Computed values

With DFT (r2SCAN), we obtain for Sc$_{2}$TiO$_{5}$ (C2/m, #12) a cell volume V (32 atoms) of 360.6 Å³.
With DFT (r2SCAN), we obtain for Bi$_{2}$InO$_{6}$ (P4$_{2}$/mnm, #136) a unit cell volume of 252.0 Å³, a number of atoms in the cell of 18 and a volume per atom of 14.00 Å³.